Simulation summary

r2SCAN meta-GGA predicts that LaCu2Si (#166) has an average net Bader charge per La atom of 1.39 e, an average net Bader charge per Cu atom of -0.48 e and an average net Bader charge per Si atom of -0.44 e.